Calculated properties

r2SCAN+rVV10 run on LaPdSbO6 (space group P312) finished: net moment = 0.00 μB/formula unit